## Br2 H1 K1 (space group R-3m)
vdW-DF-cx results
unit cell volume (hexagonal axes, 12 atoms): 426.8 Å³

## strontium palladium arsenide Sr2Pd3As3 (space group Immm)
r2SCAN results
volume of the conventional unit cell: 676.2 Å³
number of atoms in the cell: 32